compound, symmetry, case, theory, remark, result
CrW2Te2Se4, Pc, at T = 600 K, r2SCAN+rVV10, -, phonon frequency at 50% of cumulative κ_lat (grain size 100 nm) 71 cm⁻¹; phonon frequency at 90% of cumulative κ_lat (grain size 100 nm) 111 cm⁻¹
Ba3In2F12, P4/mbm, -, GW (G0W0@r2SCAN), -, calculated bandgap energy 8.90 eV
Ca2NbO3N, Cmc21, -, r2SCAN shifted to the HSE06 gap, -, long-wavelength refractive index 2.10; high-frequency dielectric constant 4.42; index of refraction n for 589 nm light 2.17; optical anisotropy Δn in the long-wavelength limit 0.150; double refraction for 589 nm light 0.174; Abbe number Vd 23
TlSrNbS4, P21/m, -, r2SCAN+rVV10, -, ⟨V_Bader⟩(Tl) 31.1 Å^3; ⟨V_Bader⟩(Sr) 19.2 Å^3; ⟨V_Bader⟩(Nb) 13.9 Å^3; ⟨V_Bader⟩(S) 32.9 Å^3
Ni2Pd3Pt3, Immm, -, DFT-r2SCAN, -, ρ × λ (worst axis) 8.88 ×10⁻¹⁶ Ω m²; spin polarisation of the current 13 %
Mg4In3Bi4, Immm, -, r2SCAN+rVV10, -, ρ 6.91 g cm⁻³
ordered SiS0.5Te1.5, Cm, -, PET-MAD-S 1.6 (machine-learned potential), doubtful: it includes the strain energy of another functional's geometry, formation enthalpy -0.25 eV/atom
KAuCd2, R3m, -, "the Boltzmann equation for a metal (r2SCAN, scaled by Ziman's formula, with PBEsol's spin-orbit correction)", -, "r2SCAN Ziman electron-phonon resistivity at 77 K, SOC-corrected where applicable 4.84 μΩ·cm"
ScFeCo2, Fm-3m, -, DFT-r2SCAN, -, formation enthalpy -0.20 eV/atom
CoFe(PO4)2, P1, -, r2SCAN+U shifted to the HSE06 gap, -, long-wavelength refractive index 2.08; high-frequency dielectric constant 4.33; index of refraction n for 589 nm light 2.15; optical anisotropy Δn in the long-wavelength limit 0.059; double refraction for 589 nm light 0.505; lowest photon energy with direct absorption coefficient α_dir ≥ 1 μm⁻¹ 1.80 eV
Ti2Nb3Al4, C2/m, -, DFT-r2SCAN, -, ⟨V_Bader⟩(Ti) 11.8 Å^3; ⟨V_Bader⟩(Nb) 20.1 Å^3; ⟨V_Bader⟩(Al) 16.3 Å^3
CsYbCoO3, Cmcm, -, r2SCAN+U, -, Cs 5p orbital occupancy per atom 5.9; occupied Cs 5p band center relative to the valence band maximum -8.39 eV; Yb 5d orbital occupancy per atom 1.3; occupied Yb 5d band center relative to the valence band maximum -3.55 eV; Yb 4f orbital occupancy per atom 13.1; occupied Yb 4f band center relative to the valence band maximum -1.65 eV